{"formula": "Pm-3m MgAg(110) on P-6m2 GaSe(0001)", "xc": "r2SCAN+rVV10 with HSE06 band edges", "remark": "this method failed a lab check: a barrier's change between two metals on one substrate", "barrier height Φ_Bn [eV]": 0.245, "barrier height Φ_Bp [eV]": 1.54}
{"formula": "RbYIn2F6", "sg": "R3", "case": "at 6 GPa", "xc": "GGA-PBEsol", "lowest zone-center optical phonon frequency (negative if imaginary) [cm⁻¹]": 46.24}
{"formula": "monoclinic Co2FeLa8", "sg": "C2/m", "xc": "r²SCAN", "magnetic moment per atom [μB/atom]": 0.00}
{"formula": "I4/mmm NbPd3(001) on Pbca PdS2(001)", "xc": "r2SCAN+rVV10", "minimum interfacial distance [Å]": 2.42, "interfacial dipole shift [eV]": 0.06}
{"formula": "GdIG (Fe5Gd3O12)", "xc": "r2SCAN+U", "5d-projected electron count per Gd site in the occupied bands": 1.2, "normalized first moment of the occupied Gd 5d projected density of states about the VBM [eV]": -3.13, "4f-projected electron count per Gd site in the occupied bands": 7.1, "normalized first moment of the occupied Gd 4f projected density of states about the VBM [eV]": -2.72, "3d-projected electron count per Fe site in the occupied bands": 5.7, "normalized first moment of the occupied Fe 3d projected density of states about the VBM [eV]": -5.24}
{"formula": "LiRaCuF6", "sg": "P312", "xc": "r²SCAN", "average Bader volume per Li atom [Å^3]": 3.0, "average Bader volume per Ra atom [Å^3]": 29.9, "average Bader volume per Cu atom [Å^3]": 7.1, "average Bader volume per F atom [Å^3]": 15.5}
{"formula": "KYMnSe3", "sg": "Cmcm", "xc": "r2SCAN+rVV10", "principal EFG component V_zz at the K site [×10²¹ V/m²]": -0.112, "η_Q(K)": 0.84, "size of the K NMR quadrupolar coupling C_Q [MHz]": 0.163, "maximum potassium nuclear quadrupole resonance (NQR) frequency [MHz]": 0.091, "principal EFG component V_zz at the Y site [×10²¹ V/m²]": 4.03, "η_Q(Y)": 0.32}
{"formula": "rhombohedral ordered ScSe0.25S0.75", "sg": "R-3m", "xc": "r2SCAN+rVV10", "magnetic moment per atom [μB/atom]": 0.00}
{"formula": "tetragonal O4RhSb (100) surface", "sg": "I41md", "case": "terminated by O over RhSbO2", "xc": "r²SCAN", "vacuum work function [eV]": 6.27}
{"formula": "triclinic C20H28CoN4O12", "sg": "P-1", "xc": "r2SCAN+rVV10", "CBM effective mass [m0]": 25.00}
{"formula": "monoclinic Ce2KO8Pa", "sg": "P2/m", "xc": "r²SCAN", "shortest O–O bond length [Å]": 1.45, "closest Ce–O contact distance [Å]": 2.27, "closest Pa–O contact distance [Å]": 2.27, "closest K–O contact distance [Å]": 2.65}
{"formula": "orthorhombic ordered TiGe1.5Si0.5", "sg": "C2221", "xc": "r²SCAN", "α_a (300 K) [×10⁻⁶ K⁻¹]": 11.7, "thermal expansion coefficient along the b axis at 300 K [×10⁻⁶ K⁻¹]": 13.6, "c-axis CTE at 300 K [×10⁻⁶ K⁻¹]": 9.9}
{"formula": "cubic Laves phase Mn2Tb", "xc": "r²SCAN", "unscreened free-carrier plasma energy ħω_p [eV]": 1.54, "lowest plasmon energy ħω_pl [eV]": 6.76, "plasmonic quality factor −ε_1/ε_2 at 633 nm": 0.17, "fraction of incident sunlight absorbed by an opaque specimen [%]": 45, "luminous transmittance of a 10 nm thick film [%]": 31, "average interband contribution to Im(ε) in the 800–2500 nm range": 36}
{"formula": "monoclinic Ni5O19Sr10", "sg": "C2/m", "xc": "r²SCAN", "largest atom-resolved magnetic moment [Bohr magnetons]": 0.61, "magnetization [T]": 0.00, "lowest energy among non-FM spin configurations, referenced to FM [meV per magnetic atom]": -10}
{"formula": "orthorhombic CsH5N2", "sg": "Pnma", "case": "Ca_Cs defect", "xc": "r2SCAN with HSE06 band edges", "(+1/0) charge transition level above the VBM [eV]": 3.66, "(+1/0) charge transition level below the CBM [eV]": 0.27}
{"formula": "tetragonal tungsten silicide", "case": "conduction electrons", "xc": "r2SCAN + spin-orbit coupling", "remark": "The undoped crystal's own electrons and holes change the coefficient by 10 μV/K or more up to 10²¹ per cm³ at 300 K, up to 10²¹ at 600 K and up to 10²¹ at 900 K, and the second set's often at heavier doping and lower temperature too. Those values hang on the overlap, and on giving electrons and holes the same relaxation time. HSE06 gives these bands no gap", "S (900 K, doping 1e+18 cm⁻³) [μV/K]": 0, "S (900 K, doping 1e+19 cm⁻³) [μV/K]": 0, "S (900 K, doping 1e+20 cm⁻³) [μV/K]": -1, "S (900 K, doping 1e+21 cm⁻³) [μV/K]": -10}
{"formula": "monoclinic Gd2O5Ti", "sg": "P21/c", "xc": "r²SCAN", "magnetic moment per atom [μB/atom]": 0.00}
{"formula": "trigonal Li2N2Ti", "sg": "P-3m1", "xc": "r²SCAN", "static dielectric constant ε_0": 153.4}
{"formula": "(NH4)2Fe(C2O4)Cl3·2H2O", "sg": "P21/m", "xc": "r2SCAN+U+rVV10", "effective electron mass in the b direction [m0]": 50}
{"formula": "Pt3Pd2In", "sg": "Fddd", "case": "-3% biaxial strain in the (001) plane", "xc": "r²SCAN", "remark": "doubtful", "strain-induced change in total energy [meV per atom]": 23.07}
{"formula": "C12H7BrN2O2S", "sg": "P-1", "xc": "r2SCAN+rVV10", "principal EFG component V_zz at the S site [×10²¹ V/m²]": 16.1, "η_Q(S)": 0.49, "size of the S NMR quadrupolar coupling C_Q [MHz]": 27.0, "maximum sulfur nuclear quadrupole resonance (NQR) frequency [MHz]": 14.1, "principal EFG component V_zz at the Br site [×10²¹ V/m²]": 80.3, "η_Q(Br)": 0.12}
{"formula": "VW2", "sg": "I4/mmm", "case": "+1.5% shear strain between [001] and [110]", "xc": "MACE-MPA-0 (machine-learned potential)", "strain-induced change in total energy [meV per atom]": 0.898, "shear stress component [GPa]": 1.260}
{"formula": "Ca2Ga2Al", "sg": "C2/m", "xc": "r²SCAN", "ρλ product along the least favorable axis [×10⁻¹⁶ Ω m²]": 49.5}
{"formula": "tetragonal AgCuGaInTe4", "sg": "I-4", "case": "N_Te defect", "xc": "HSE", "(0/-1) charge transition level above the VBM [eV]": 0.03, "(0/-1) charge transition level below the CBM [eV]": 1.08}